Crystal  Space group  Method  Result
Ba2EuO3Br  P4/nmm  DFT-r2SCAN  effective mass of conduction electrons within the a–b plane 4.8 m0
Mn₂S₃O₁₂  No. 148  r2SCAN+U  effective mass of conduction electrons within the a–b plane 24 m0; effective mass of electrons along the crystallographic c axis 20 m0
Li2MgRuO4  P2/m  DFT-r2SCAN  effective electron mass at 4° to the c direction 2.3 m0; conduction-band effective mass 4° off the bc-plane normal 4.6 m0; electron mass parallel to the b-axis 5.2 m0
TiUBiO₆  No. 163  r2SCAN+U  effective mass of conduction electrons within the a–b plane 3.2 m0; effective mass of electrons along the crystallographic c axis 3.7 m0
Mn₃MgCuO₈  No. 12  r2SCAN+U  effective mass of electrons at an angle of 13° to the crystallographic a axis 0.86 m0; electron mass parallel to the b-axis 1.3 m0; me* (13° from c*) 1.7 m0
PtP₂S₆  No. 146  r2SCAN+rVV10  effective mass of conduction electrons within the a–b plane 1.1 m0; effective mass of electrons along the crystallographic c axis 5.4 m0
ZnAgLaF₆  No. 102  DFT-r2SCAN  effective mass of conduction electrons within the a–b plane 0.59 m0; effective mass of electrons along the crystallographic c axis 0.56 m0
CeHIBr  P-3m1  r2SCAN+rVV10  effective mass of conduction electrons within the a–b plane 38 m0
K2H(BH4)  Imm2  DFT-r2SCAN  effective mass of electrons along the crystallographic c axis 0.70 m0; electron mass parallel to the b-axis 1.1 m0; effective mass of electrons along the crystallographic a axis 1.3 m0
Cs₂SnI₆O₁₈  No. 148  DFT-r2SCAN  effective mass of conduction electrons within the a–b plane 1.2 m0; effective mass of electrons along the crystallographic c axis 2.3 m0
BaN₂H₁₄B₂  No. 30  r2SCAN+rVV10  electron mass parallel to the b-axis 0.59 m0; effective mass of electrons along the crystallographic a axis 0.67 m0; effective mass of electrons along the crystallographic c axis 0.69 m0
AlCoAg₂F₇  No. 2  r2SCAN+U  effective mass of electrons at an angle of 36° to the crystallographic a axis 0.55 m0; effective mass of electrons at an angle of 42° to the crystallographic b axis 0.59 m0; effective mass of electrons (31° from the normal to the a–c plane) 0.59 m0